DFT results

* orthorhombic CaGe<sub>2</sub>O<sub>5</sub> (No. 55), O vacancy, 4f position, fractional coordinates 0, 0.5, 0.29: hybrid DFT (HSE06) (remark: further charges may be stable) ε(0/+2) − E<sub>v</sub> 3.71 eV, E<sub>c</sub> − ε(0/+2) 1.17 eV
* monoclinic In<sub>3</sub>BiSe (No. 11): r2SCAN+rVV10 C44 19.4 GPa, C55 15.2 GPa, C66 15.1 GPa, C15 -4.8 GPa, C25 2.3 GPa, C35 3.8 GPa